Calculated properties

Compound & Space group & System & Theory & Work function [eV] \\
\hline
Y$_{12}$MgCo$_5$ (101) & Immm & - & DFT (r2SCAN) & 3.3 \\
Nb$_2$PtGa$_3$ (0001) & P6$_3$/mmc & Nb termination above Pt & DFT (r2SCAN) & 4.0 \\
ScCo$_2$CP (001) & Cmcm & Co termination above C & DFT (r2SCAN) & 5.0 \\
Ca3Ir2C & C2/c & (111) surface, ending in Ca over Ca and Ca & DFT (r2SCAN) & 2.3 \\